Calculated properties

Ba5GeBr5 (space group C2/m) by r²SCAN+rVV10 -> calculated band gap 0.00 eV
ReCs4O5 (space group I4) by HSE06 hybrid DFT -> calculated band gap 1.97 eV
Sc4SeS3Cl4 (space group Fmm2) by HSE06+D3 -> calculated band gap 2.89 eV
ScTaFe4 (space group F-43m) by HSE06 hybrid DFT -> calculated band gap 0.00 eV
NiSr2P (space group Amm2), keeping the Ca2NiP lattice by HSE12s -> calculated band gap 0.00 eV
Cd4Pb2Se3STe2 (space group C2) by PBE0-1/3 -> calculated band gap 2.66 eV
PtCs4Te (space group P4/mmm) by r2SCAN meta-GGA -> calculated band gap 1.57 eV
Rh2La2Si (space group C2/c) by HSE06 hybrid DFT -> calculated band gap 0.00 eV
AgNa2As (space group Cmcm) by HSE06 hybrid DFT -> calculated band gap 1.25 eV
Zn2LiNaF8 (space group C2/m) by HSE06 hybrid DFT -> calculated band gap 2.19 eV
Ru2Ge (space group Immm) by HSE06 hybrid DFT -> calculated band gap 0.00 eV
Sn4Ta4TeSe3 (space group I4mm), -2% biaxial strain in the (001) plane by r²SCAN+D3(BJ) -> calculated band gap 0.00 eV